{"formula": "Ni2MoSe5", "sg": "No. 187", "xc": "r2SCAN+rVV10", "density [g/cm³]": 6.66, "energy above competing phases [meV/atom]": 83, "cohesive energy [eV/atom]": 4.10, "states at Fermi level [per eV per atom]": 0.32}
{"formula": "Ba8Bi10O27", "sg": "No. 148", "xc": "r²SCAN", "density [g/cm³]": 8.02, "energy above competing phases [meV/atom]": 78, "cohesive energy [eV/atom]": 4.41, "states at Fermi level [per eV per atom]": 0.06}